| crystal | space group | functional | result |
|---|---|---|---|
| Y2MgZr | P4/mmm | DFT-r2SCAN | nearest neighbours (Y–Zr) 3.35 Å; nearest neighbours (Y–Mg) 3.39 Å |
| Sn2Pt9Mg | P4/mmm | DFT-r2SCAN | nearest neighbours (Mg–Pt) 2.78 Å; nearest neighbours (Pt–Pt) 2.78 Å; nearest neighbours (Pt–Sn) 2.82 Å |
| Cu5Si2Te7 | C2 | r2SCAN+rVV10 | nearest neighbours (Cu–Te) 2.53 Å; nearest neighbours (Si–Te) 2.54 Å |
| InMnBr3 | Pnma | r2SCAN+U+rVV10 | nearest neighbours (Mn–Br) 2.61 Å; nearest neighbours (In–Br) 3.19 Å |
| CaCu3Ga2Ta2O12 | Pn-3 | DFT-r2SCAN | nearest neighbours (Cu–O) 1.97 Å; nearest neighbours (Ga–O) 1.98 Å; nearest neighbours (Ta–O) 1.99 Å; nearest neighbours (Ca–O) 2.62 Å |
| Nb4AuB2S | P-6m2 | DFT-r2SCAN | nearest neighbours (Nb–B) 2.23 Å; nearest neighbours (Nb–S) 2.56 Å; nearest neighbours (Nb–Au) 2.90 Å |
| Al4RhCa | Pmma | DFT-r2SCAN | nearest neighbours (Rh–Al) 2.36 Å; nearest neighbours (Ca–Rh) 2.94 Å |
| C20H18N4NiO6 | P-1 | r2SCAN+rVV10 | nearest neighbours (H–O) 0.97 Å; nearest neighbours (N–H) 1.04 Å; nearest neighbours (H–C) 1.07 Å; nearest neighbours (C–O) 1.27 Å; nearest neighbours (N–C) 1.32 Å; nearest neighbours (C–C) 1.39 Å |
| Zn2AuCa2P3 | P6_3/mmc | DFT-r2SCAN | nearest neighbours (Au–P) 2.39 Å; nearest neighbours (Zn–P) 2.48 Å; nearest neighbours (Ca–P) 2.97 Å |
| InCuPt6 | P4/mmm | DFT-r2SCAN | nearest neighbours (Pt–Cu) 2.73 Å; nearest neighbours (Pt–Pt) 2.73 Å; nearest neighbours (Pt–In) 2.79 Å |
| AlYSe3 | Pm | r2SCAN+rVV10 | nearest neighbours (Al–Se) 2.35 Å; nearest neighbours (Y–Se) 2.80 Å |
| Co2Ca3H12 | P-3m1 | DFT-r2SCAN | nearest neighbours (Co–H) 1.52 Å; nearest neighbours (Ca–H) 2.34 Å |
| Rb2Ag2USe4 | C2/m | r2SCAN+rVV10 | nearest neighbours (Ag–Se) 2.63 Å; nearest neighbours (U–Se) 2.85 Å; nearest neighbours (Rb–Se) 3.45 Å |
| Ag3VO4 | Pmn21 | DFT-r2SCAN | nearest neighbours (V–O) 1.70 Å; nearest neighbours (Ag–O) 2.23 Å |
| Tl3AsS4 | Pnma | r2SCAN+rVV10 | nearest neighbours (As–S) 2.17 Å; nearest neighbours (Tl–S) 3.05 Å |
| HfNF | Pmmn | r2SCAN+rVV10 | nearest neighbours (Hf–N) 2.11 Å; nearest neighbours (Hf–F) 2.18 Å |
| Li2RbAsI6 | R-3 | r2SCAN+rVV10 | nearest neighbours (As–I) 2.87 Å; nearest neighbours (Li–I) 2.93 Å; nearest neighbours (Rb–I) 3.62 Å |
| NiCo | Pmmn | DFT-r2SCAN | nearest neighbours (Ni–Ni) 2.44 Å; nearest neighbours (Co–Ni) 2.45 Å |
| MnAgLi2Cl6 | P1 | r2SCAN+U | nearest neighbours (Mn–Cl) 2.42 Å; nearest neighbours (Li–Cl) 2.46 Å; nearest neighbours (Ag–Cl) 2.52 Å |
| FeZr4Se | Pnma | DFT-r2SCAN | nearest neighbours (Zr–Fe) 2.64 Å; nearest neighbours (Zr–Se) 2.84 Å |
| RuY3O7 | Amm2 | DFT-r2SCAN | nearest neighbours (Ru–O) 1.91 Å; nearest neighbours (Y–O) 2.20 Å |
| PtAuIn4 | P4/mmm | DFT-r2SCAN | nearest neighbours (Pt–In) 2.78 Å; nearest neighbours (Au–In) 2.84 Å |
| Sr2RhPdH6 | I4/mmm | DFT-r2SCAN | nearest neighbours (Rh–H) 1.76 Å; nearest neighbours (Pd–H) 1.99 Å; nearest neighbours (Sr–H) 2.68 Å |
| Mg2AuGa | P21/m | DFT-r2SCAN | nearest neighbours (Au–Ga) 2.66 Å; nearest neighbours (Mg–Au) 2.74 Å |